| compound | symmetry | case | theory | absolute Seebeck coefficient S(T = 300 K) at doping level N = 1e+18 cm⁻³ [μV K⁻¹] | absolute Seebeck coefficient S(T = 300 K) at doping level N = 1e+19 cm⁻³ [μV K⁻¹] | absolute Seebeck coefficient S(T = 300 K) at doping level N = 1e+20 cm⁻³ [μV K⁻¹] | absolute Seebeck coefficient S(T = 300 K) at doping level N = 1e+21 cm⁻³ [μV K⁻¹] |
|---|---|---|---|---|---|---|---|
| La$_{2}$N$_{2}$Se | C2/c | hole-type charge carriers | HSE06 + spin-orbit coupling | 593 | 395 | 205 | 44 |